First-principles data

Q: What does r2SCAN+rVV10 give for C9H3N3 (C2/c)?
A: The volume of the conventional unit cell (60 atoms) is 764.4 Å³ and the volume per atom is 12.74 Å³.

Q: What does PET-OMat-S (machine-learned potential) give for Sn3Mn4Sr4Ge (I4mm) (remark: not the ground state)?
A: The volume of the conventional unit cell is 660.2 Å³ and the number of atoms in the cell is 24.